DFT (r2SCAN) predicts that orthorhombic SrCaAl (Cmcm) has a Sr magnetic moment of 0.04 Bohr magnetons and a Ca magnetic moment of 0.04 Bohr magnetons.
DFT (r2SCAN) predicts that monoclinic BaCaAg (P2_1/c) has an energy above hull (E_hull) of 32 meV per atom, a cohesive energy (E_coh) of 2.51 eV atom⁻¹ and a D_calc of 4.14 g/cm^3.
DFT (r2SCAN) predicts that tetragonal La4InGe2 (I-42d) has a distance between the nearest lanthanum and germanium atoms of 3.10 angstrom and a distance between the nearest lanthanum and indium atoms of 3.22 angstrom.
DFT (r2SCAN) predicts that orthorhombic Ag5As (Cmmm) has an electronic DOS at the Fermi energy of 0.27 per eV per atom.
r²SCAN+rVV10 gives 1L-ZrS2/1L-phosphorene (remark: unreliable, as it has next to no gap) an interlayer binding energy of 16.4 meV/Å², a van der Waals gap of 3.39 angstrom and an interfacial dipole shift of 0.121 eV.
r²SCAN+U gives triclinic KMnF6 (P-1) a volume per atom of 13.5 A^3/atom.
r²SCAN with HSE06 band edges predicts that Ho on Sr's site in Sr3WO6 (P21/c) (site 2a at 0 0 0, in the growth that favours it most) (remark: further charges may be stable) has a defect formation energy E^f for a mid-gap Fermi level of -1.12 eV.
DFT (r2SCAN) predicts that orthorhombic Ba6Ag2Al (Immm) has an interstitial electron count per f.u. of 0.30.